Computed values

cobalt disulfide [Pa-3] by r2SCAN+D3 → bulk elastic modulus 123 GPa [experiment: bulk modulus = 118.3 GPa (cattierite, single crystal, linear P-V fit to 3.6 GPa, static compression)]
O3-LCO by PBEsol → bulk elastic modulus 158 GPa [experiment: bulk modulus = 149.2 GPa]
Ir-Pt-Ga compound IrPt$_{2}$Ga$_{8}$ [C2/m] by r²SCAN → bulk elastic modulus 113 GPa
Zr-Pt-Bi compound Zr$_{6}$PtBi$_{2}$ [P-62m] by r²SCAN → bulk elastic modulus 117 GPa
Ge2AsTe4 [C2/m] by r2SCAN+rVV10 → bulk elastic modulus 44 GPa
Mn$_{3}$AsPo$_{2}$ [I4/mmm] by r2SCAN+rVV10 → bulk elastic modulus 23 GPa
LBO (LiB3O5) [Pna21] by r²SCAN → bulk elastic modulus 88 GPa
clathrate-I silicon by r²SCAN → bulk elastic modulus 82 GPa [experiment: Si (Fd-3m): bulk modulus = 99 GPa (experimental reference value)]
Sr-Ca-Mg-Pb compound Sr$_{2}$CaMgPb$_{2}$ [Pmc2$_{1}$], SL with (m, n) = (1, 1) by SevenNet-0 (machine-learned potential) → bulk elastic modulus 31 GPa
Au-Al compound Au$_{5}$Al$_{3}$ [Cmmm] by HSE06 → bulk elastic modulus 138 GPa
Zr13Fe2 [P-1] by r²SCAN → bulk elastic modulus 92 GPa
CaTi$_{2}$N$_{3}$ (calcium titanium nitride) [Immm] by r²SCAN → bulk elastic modulus 180 GPa
WMo$_{2}$VC$_{4}$ (tungsten molybdenum vanadium carbide) [Pmm2] by PBEsol → bulk elastic modulus 361 GPa
Ru5RhPt2 [P3m1] by PBEsol → bulk elastic modulus 319 GPa
MgPt$_{5}$As (magnesium platinum arsenide) [P4/mmm] by r²SCAN → bulk elastic modulus 202 GPa
BaFe12O19 [P63/mmc] by r2SCAN+U → bulk elastic modulus 182 GPa